DFT results

triclinic Al4As2S3 [#1]
functional: r2SCAN+rVV10
unit cell volume (Z = 2): 401.6 Å³
volume per atom: 22.31 Å³

rhombohedral B2AsSb [#160]
functional: r2SCAN+rVV10
unit cell volume (hexagonal axes): 380.8 Å³
number of atoms in the cell: 24

Ti7Nb3 [Immm]
functional: r²SCAN
unit cell volume (20 atoms): 348.6 Å³

monoclinic Rb2PdAsP [#11]
functional: GGA-PBEsol
unit cell volume (Z = 2): 289.0 Å³
volume per atom: 28.90 Å³

cubic K2LiSb [#216]
functional: vdW-DF-cx
unit cell volume (Z = 4): 479.6 Å³

rhombohedral ZrVC2 [#166]
functional: PET-OMat-S (machine-learned potential)
unit cell volume (hexagonal axes, Z = 3): 131.4 Å³

rhombohedral YFe3 [#166]
functional: revTPSS
unit cell volume (hexagonal axes): 523.4 Å³
number of atoms in the cell: 36

Ag3Fe3Ga2Se8 [P-4]
functional: r²SCAN
unit cell volume (Z = 1): 385.6 Å³